Calculated properties

Task: estimate the r2SCAN+rVV10 result for amorphous Si0.89La0.11O0.514N0.954 (remark: a learned potential made the glass).
Answer: density 3.32 g/cm³

Q: What does r2SCAN give for Ag3SbS4 (space group Pmn21)?
A: The density is 4.92 g/cm³, the energy above competing phases is 9 meV/atom and the cohesive energy is 3.05 eV/atom.

Q: What does r2SCAN+U+rVV10 give for C3H9F6N3O2V2 (space group P222_1)?
A: The density is 2.26 g/cm³.

Q: What does r2SCAN+rVV10 give for amorphous Ge24S50Te26 (remark: a learned potential made the glass)?
A: The density is 3.58 g/cm³.

Q: What does r2SCAN+U give for YMnInO5 (space group Cm)?
A: The density is 5.93 g/cm³ and the energy above competing phases is 113 meV/atom.

Task: estimate the r2SCAN+rVV10 result for amorphous 40.8La2O3·59.2BaO (remark: a learned potential made the glass).
Answer: density 5.74 g/cm³

Task: estimate the r2SCAN+rVV10 result for (AsF3)(BF3) (space group P2_1/c).
Answer: density 3.02 g/cm³, energy above competing phases -2 meV/atom and cohesive energy 4.49 eV/atom

Q: What does r2SCAN give for MgNb4FeGa18 (space group Cmmm)?
A: The density is 7.48 g/cm³, the energy above competing phases is 98 meV/atom, the cohesive energy is 3.64 eV/atom and the states at Fermi level is 0.27 per eV per atom.